At the r²SCAN level, monoclinic Rb2CaCu3F12 [C2/m, no. 12] shows an energy above hull of 9 meV/atom, a cohesive energy of 3.92 eV/atom, a states at Fermi level of 0.22 per eV per atom, an unenhanced Sommerfeld coefficient of 9.5 mJ/(mol K²) and a density of 3.88 g/cm³.
According to r²SCAN, tetragonal TiV2Pt [P42/mmc, no. 131] has an energy above hull of 16 meV/atom, a cohesive energy of 5.49 eV/atom, a states at Fermi level of 0.73 per eV per atom, an unenhanced Sommerfeld coefficient of 6.84 mJ/(mol K²), a density of 9.95 g/cm³ and a formation energy with spin-orbit coupling of -0.573 eV/atom.
According to r2SCAN+rVV10, tetragonal CaAgBi2 [P4/nmm, no. 129] has an energy above hull of 43 meV/atom, a cohesive energy of 3.06 eV/atom, a states at Fermi level of 0.44 per eV per atom, an unenhanced Sommerfeld coefficient of 4.16 mJ/(mol K²), a density of 8.80 g/cm³ and a formation energy with spin-orbit coupling of -0.456 eV/atom.
At the r²SCAN level, triclinic Ta11O2 [P1, no. 1] shows an energy above hull of 67 meV/atom, a cohesive energy of 7.78 eV/atom, a states at Fermi level of 0.60 per eV per atom, an unenhanced Sommerfeld coefficient of 18.5 mJ/(mol K²), a density of 16.05 g/cm³ and a formation energy with spin-orbit coupling of -0.614 eV/atom.
At the r²SCAN level, K3Li2ScF9 [P-3m1] shows an energy above hull of 34 meV/atom, a cohesive energy of 4.38 eV/atom, a states at Fermi level of 0.21 per eV per atom, an unenhanced Sommerfeld coefficient of 7.5 mJ/(mol K²) and a density of 2.93 g/cm³.
According to r²SCAN, tetragonal Y2Ti2GeSi [P4mm, no. 99] has an energy above hull of 0.0 meV/atom, a cohesive energy of 5.14 eV/atom, a states at Fermi level of 0.30 per eV per atom, an unenhanced Sommerfeld coefficient of 4.20 mJ/(mol K²) and a density of 4.96 g/cm³.
At the r²SCAN level, orthorhombic Fe5Co3 [Pmmm, no. 47] shows an energy above hull of 0.0 meV/atom, a cohesive energy of 4.87 eV/atom, a states at Fermi level of 0.29 per eV per atom, an unenhanced Sommerfeld coefficient of 5.44 mJ/(mol K²) and a density of 8.29 g/cm³.
According to r²SCAN, δ-Ti3Hg [Pm-3m] has an energy above hull of 35 meV/atom, a cohesive energy of 3.74 eV/atom, a states at Fermi level of 0.60 per eV per atom, an unenhanced Sommerfeld coefficient of 5.64 mJ/(mol K²), a density of 7.94 g/cm³ and a formation energy with spin-orbit coupling of -0.158 eV/atom.
At the r²SCAN level, hexagonal V4MoS8 [P63/mmc, no. 194] shows an energy above hull of 128 meV/atom, a cohesive energy of 4.74 eV/atom, a states at Fermi level of 0.07 per eV per atom, an unenhanced Sommerfeld coefficient of 2.1 mJ/(mol K²) and a density of 4.28 g/cm³.
According to r²SCAN, MoRhPt4 [C2/m] has an energy above hull of 43 meV/atom, a cohesive energy of 5.85 eV/atom, a states at Fermi level of 1.20 per eV per atom, an unenhanced Sommerfeld coefficient of 17.04 mJ/(mol K²), a density of 18.14 g/cm³ and a formation energy with spin-orbit coupling of -0.213 eV/atom.
At the r²SCAN level, tetragonal FeZn2Al [I-4m2, no. 119] shows an energy above hull of 48 meV/atom, a cohesive energy of 2.87 eV/atom, a states at Fermi level of 0.27 per eV per atom, an unenhanced Sommerfeld coefficient of 2.56 mJ/(mol K²) and a density of 6.73 g/cm³.
At the r²SCAN level, hexagonal NdMgGa [P-62m, no. 189] shows an energy above hull of 0.0 meV/atom, a states at Fermi level of 0.11 per eV per atom, an unenhanced Sommerfeld coefficient of 0.81 mJ/(mol K²) and a density of 5.45 g/cm³.
According to r²SCAN, tetragonal ScMn4Ga8 [I4/mmm, no. 139] has an energy above hull of 58 meV/atom, a cohesive energy of 3.30 eV/atom, a states at Fermi level of 0.46 per eV per atom, an unenhanced Sommerfeld coefficient of 14.0 mJ/(mol K²) and a density of 6.95 g/cm³.
According to r²SCAN, tetragonal La2AgZn3Ge4 [P-4m2, no. 115] has an energy above hull of 13 meV/atom, a cohesive energy of 3.58 eV/atom, a states at Fermi level of 0.16 per eV per atom, an unenhanced Sommerfeld coefficient of 3.7 mJ/(mol K²) and a density of 7.20 g/cm³.
At the r2SCAN+rVV10 level, monoclinic Na2ThUSe4 [P2/m, no. 10] shows an energy above hull of 37 meV/atom, a cohesive energy of 4.81 eV/atom, a states at Fermi level of 0.51 per eV per atom, an unenhanced Sommerfeld coefficient of 9.68 mJ/(mol K²), a density of 6.59 g/cm³ and a formation energy with spin-orbit coupling of -1.621 eV/atom.
At the r²SCAN level, tetragonal Cu3Ga2Cr12Se24 [I-4m2, no. 119] shows an energy above hull of 2 meV/atom, a cohesive energy of 3.68 eV/atom, a states at Fermi level of 0.31 per eV per atom, an unenhanced Sommerfeld coefficient of 29.9 mJ/(mol K²) and a density of 5.55 g/cm³.
According to r²SCAN, YAgAs2 [Pnma] has an energy above hull of 44 meV/atom, a cohesive energy of 4.05 eV/atom, a states at Fermi level of 0.12 per eV per atom, an unenhanced Sommerfeld coefficient of 1.12 mJ/(mol K²) and a density of 6.97 g/cm³.
At the r²SCAN level, monoclinic NbP2 [C2/m, no. 12] shows an energy above hull of 0.0 meV/atom, a cohesive energy of 5.17 eV/atom, a states at Fermi level of 0.04 per eV per atom, an unenhanced Sommerfeld coefficient of 0.30 mJ/(mol K²) and a density of 5.33 g/cm³. As measured, NbP2 (C2/m) has a density of 5.392 g/cm³ (X-ray).
At the r²SCAN level, V6CrGe [Pm-3] shows an energy above hull of 19 meV/atom, a cohesive energy of 4.61 eV/atom, a states at Fermi level of 0.51 per eV per atom, an unenhanced Sommerfeld coefficient of 9.52 mJ/(mol K²) and a density of 6.78 g/cm³.
At the r²SCAN level, orthorhombic CaNi2Si3 [Cmcm, no. 63] shows an energy above hull of 71 meV/atom, a cohesive energy of 4.74 eV/atom, a states at Fermi level of 0.22 per eV per atom, an unenhanced Sommerfeld coefficient of 3.12 mJ/(mol K²) and a density of 4.56 g/cm³.
At the r²SCAN level, Ni5CuGe3 [P63/mcm] shows an energy above hull of 42 meV/atom, a cohesive energy of 4.51 eV/atom, a states at Fermi level of 0.44 per eV per atom, an unenhanced Sommerfeld coefficient of 9.27 mJ/(mol K²) and a density of 9.08 g/cm³.
At the r²SCAN level, YbOs2P2 [I4/mmm] shows an energy above hull of 0.0 meV/atom, a cohesive energy of 5.82 eV/atom, a states at Fermi level of 0.46 per eV per atom, an unenhanced Sommerfeld coefficient of 5.40 mJ/(mol K²), a density of 13 g/cm³ and a formation energy with spin-orbit coupling of -0.794 eV/atom.
At the r²SCAN level, rhombohedral ScMgZn17 [R3m, no. 160] shows an energy above hull of 22 meV/atom, a cohesive energy of 1.74 eV/atom, a states at Fermi level of 0.23 per eV per atom, an unenhanced Sommerfeld coefficient of 10.5 mJ/(mol K²) and a density of 6.85 g/cm³.
At the r²SCAN level, La5PdAg4 [P4/mmm] shows an energy above hull of 25 meV/atom, a cohesive energy of 3.88 eV/atom, a states at Fermi level of 0.89 per eV per atom, an unenhanced Sommerfeld coefficient of 20.9 mJ/(mol K²) and a density of 7.54 g/cm³.
At the r2SCAN+U level, monoclinic Sr2CuPtO6 [P21/c, no. 14] shows an energy above hull of 61 meV/atom, a states at Fermi level of 0.36 per eV per atom, an unenhanced Sommerfeld coefficient of 8.5 mJ/(mol K²), a density of 7.14 g/cm³ and a formation energy with spin-orbit coupling of -1.708 eV/atom.
According to r²SCAN, rhombohedral SrGe2 [R-3m, no. 166] has an energy above hull of 37 meV/atom, a cohesive energy of 3.72 eV/atom, a states at Fermi level of 0.13 per eV per atom, an unenhanced Sommerfeld coefficient of 0.90 mJ/(mol K²) and a density of 4.85 g/cm³.
According to r²SCAN, tetragonal MgGa [I41/a, no. 88] has an energy above hull of 8 meV/atom, a cohesive energy of 2.44 eV/atom, a states at Fermi level of 0.31 per eV per atom, an unenhanced Sommerfeld coefficient of 1.44 mJ/(mol K²) and a density of 4.12 g/cm³.
At the r²SCAN level, orthorhombic BaY3Ru [Pmma, no. 51] shows an energy above hull of 54 meV/atom, a cohesive energy of 4.32 eV/atom, a states at Fermi level of 0.76 per eV per atom, an unenhanced Sommerfeld coefficient of 9.00 mJ/(mol K²) and a density of 4.96 g/cm³.
According to r²SCAN, monoclinic Ba2SrNbO6 [P21/c, no. 14] has an energy above hull of 90 meV/atom, a cohesive energy of 5.84 eV/atom, a states at Fermi level of 0.39 per eV per atom, an unenhanced Sommerfeld coefficient of 9.2 mJ/(mol K²) and a density of 5.57 g/cm³.
According to r²SCAN, Hf2Co2Pt2ZnAl [P-4m2] has an energy above hull of 19 meV/atom, a cohesive energy of 5.59 eV/atom, a states at Fermi level of 0.27 per eV per atom, an unenhanced Sommerfeld coefficient of 5.12 mJ/(mol K²), a density of 13.05 g/cm³ and a formation energy with spin-orbit coupling of -0.768 eV/atom.
At the r2SCAN+rVV10 level, rhombohedral Tl3U3VS8 [R-3m, no. 166] shows an energy above hull of 63 meV/atom, a cohesive energy of 4.97 eV/atom, a states at Fermi level of 0.23 per eV per atom, an unenhanced Sommerfeld coefficient of 8.1 mJ/(mol K²), a density of 6.78 g/cm³ and a formation energy with spin-orbit coupling of -1.291 eV/atom.
According to r²SCAN, rhombohedral MgFe3Rh4 [R-3m, no. 166] has an energy above hull of 0.0 meV/atom, a cohesive energy of 5.03 eV/atom, a states at Fermi level of 0.30 per eV per atom, an unenhanced Sommerfeld coefficient of 5.68 mJ/(mol K²) and a density of 9.15 g/cm³.